First-principles data

Zr3Te2Se [R32] was studied in r2SCAN, where its unit cell volume (hexagonal axes) equals 411.0 Å³ and its number of formula units Z equals 3. tetragonal InSbTe$_{2}$ [I4/mcm, #140] was studied in PBEsol, where its unit-cell volume equals 479.8 Å³ and its number of formula units Z equals 4.